With r2SCAN+rVV10, we obtain for SiSbH (Cmc21) a cell volume of 251.5 Å³, a number of atoms in the cell of 12 and a volume per atom of 20.96 Å³. Calculations on CuPt-ordered GaAlAs$_{2}$ with PET-OMat-S (machine-learned potential) yield a conventional cell volume (hexagonal axes, 12 atoms) of 284.1 Å³. With SevenNet-l3i5+D3(BJ) (machine-learned potential), we obtain for BaCuSeF (P4/nmm, no. 129) a volume of the unit cell (Z = 2) of 161.1 Å³. With DFT-r2SCAN, we obtain for Tl$_{2}$Ni$_{3}$S$_{4}$ (Fmmm, no. 69) a unit cell volume (36 atoms) of 747.7 Å³. With PET-OMAD-S (machine-learned potential), we obtain for B20 FeSi a volume of the unit cell (8 atoms) of 85.31 Å³. With r2SCAN+rVV10, we obtain for PtTe2 (P21/c) a volume of the unit cell (6 atoms) of 149.5 Å³. Calculations on ThZrRu2 (Fm-3m) with DFT-PBEsol yield a volume of the conventional unit cell of 306.2 Å³, a number of formula units Z of 4 and a volume per atom of 19.14 Å³. Calculations on Na$_{2}$MgSe$_{2}$ (P$\bar{4}$m2, no. 115) with PBEsol+D3(BJ) yield a unit cell volume of 132.9 Å³ and a number of atoms in the cell of 5. Calculations on GeClF (P2$_{1}$3, no. 198) with DFT-r2SCAN yield a unit cell volume of 828.7 Å³ and a number of atoms in the cell of 36. With DFT-r2SCAN, we obtain for La$_{3}$Gd$_{5}$O$_{12}$ (I2$_{1}$2$_{1}$2$_{1}$, no. 24) a unit-cell volume of 1335 Å³, a number of formula units Z of 4 and a volume per atom of 16.69 Å³. Calculations on NaF$_{2}$H (P6$_{3}$/mmc, no. 194) with PET-MAD-S 1.6 (machine-learned potential) yield a volume of the unit cell of 93.20 Å³ and a number of formula units Z of 2. Calculations on Na$_{2}$As$_{2}$SeS$_{3}$ (P1, no. 1) with DFT-r2SCAN yield a unit cell volume (8 atoms) of 195.5 Å³ and a volume per atom of 24.44 Å³. Calculations on NiAl (P3m1, no. 156) with PET-OMat-S (machine-learned potential) yield a unit cell volume of 76.65 Å³ and a number of formula units Z of 3. With DFT-r2SCAN, we obtain for Nb$_{9}$AuIn (I4mm, no. 107) a conventional cell volume of 401.7 Å³ and a number of atoms in the cell of 22. With PET-MAD-S 1.6 (machine-learned potential), we obtain for InAl$_{2}$Ga$_{3}$N$_{6}$ (Pm, no. 6) a conventional cell volume of 140.2 Å³ and a number of atoms in the cell of 12. With DFT (LDA), we obtain for Cd$_{3}$Zn$_{3}$S$_{2}$Se$_{4}$ (P3m1, no. 156) a cell volume of 282.2 Å³ and a number of atoms in the cell of 12.